Calculated properties

When CaAu2In5 (Immm) is calculated with r²SCAN, the hull distance is 70 meV/atom, the cohesive energy of the solid is 2.99 eV/atom, the total DOS at the Fermi energy is 0.30 per eV per atom, the bare electronic specific heat coefficient γ is 5.68 mJ/(mol K²), the density ρ is 8.71 g cm⁻³ and the heat of formation with spin-orbit effects included is -0.387 eV/atom. When Re4YB4 (P42/nmc) is calculated with r²SCAN, the hull distance is 238 meV/atom, the cohesive energy of the solid is 6.78 eV/atom, the total DOS at the Fermi energy is 0.62 per eV per atom, the bare electronic specific heat coefficient γ is 13.14 mJ/(mol K²), the density ρ is 13.34 g cm⁻³ and the heat of formation with spin-orbit effects included is -0.200 eV/atom. When Ca2RhCu3Ga4 (P-4m2) is calculated with r²SCAN, the hull distance is 21 meV/atom, the cohesive energy of the solid is 3.71 eV/atom, the total DOS at the Fermi energy is 0.39 per eV per atom, the bare electronic specific heat coefficient γ is 9.2 mJ/(mol K²) and the density ρ is 6.25 g cm⁻³. When AuAg3Sr3 (C2/m) is calculated with r²SCAN, the hull distance is 35 meV/atom, the cohesive energy of the solid is 2.90 eV/atom, the total DOS at the Fermi energy is 0.53 per eV per atom, the bare electronic specific heat coefficient γ is 8.68 mJ/(mol K²), the density ρ is 6.41 g cm⁻³ and the heat of formation with spin-orbit effects included is -0.407 eV/atom. We ran r²SCAN on Y2TaRu3 (Cmmm) and found that its hull distance is 0.0 meV/atom, its cohesive energy of the solid is 6.26 eV/atom, its total DOS at the Fermi energy is 0.28 per eV per atom, its bare electronic specific heat coefficient γ is 3.96 mJ/(mol K²), its density ρ is 10.09 g cm⁻³ and its heat of formation with spin-orbit effects included is -0.417 eV/atom. When MgSb3 (Cmcm) is calculated with r2SCAN+rVV10, the hull distance is 125 meV/atom, the cohesive energy of the solid is 2.63 eV/atom, the total DOS at the Fermi energy is 0.56 per eV per atom, the bare electronic specific heat coefficient γ is 5.24 mJ/(mol K²), the density ρ is 5.76 g cm⁻³ and the heat of formation with spin-orbit effects included is -0.085 eV/atom. When PtPdLa2 (P21/m) is calculated with r²SCAN, the hull distance is 0.0 meV/atom, the cohesive energy of the solid is 5.48 eV/atom, the total DOS at the Fermi energy is 0.72 per eV per atom, the bare electronic specific heat coefficient γ is 6.80 mJ/(mol K²), the density ρ is 9.45 g cm⁻³ and the heat of formation with spin-orbit effects included is -1.051 eV/atom. When NbCuSi (I4/mmm) is calculated with r²SCAN, the hull distance is 20 meV/atom, the cohesive energy of the solid is 5.50 eV/atom, the total DOS at the Fermi energy is 0.20 per eV per atom, the bare electronic specific heat coefficient γ is 1.41 mJ/(mol K²) and the density ρ is 7.32 g cm⁻³.